Computed values

CsScCl3 (space group P63/mmc) | r2SCAN meta-GGA | unit cell volume: 291.9 Å³ | number of atoms in the cell: 10
rhombohedral BiScSe₂Te (space group R3m) | DFT-LDA | volume of the conventional unit cell (hexagonal axes): 398.2 Å³ | number of formula units Z: 3
hexagonal CuNbO₂ (space group P6̄m2) | r2SCAN+rVV10 | conventional cell volume: 46.24 Å³ | number of atoms in the cell: 4
rhombohedral terbium metaborate (TbB₃O₆) (space group R3) | DFT (PBE) | cell volume (hexagonal axes): 249.9 Å³ | number of atoms in the cell: 30 | volume per atom: 8.330 Å³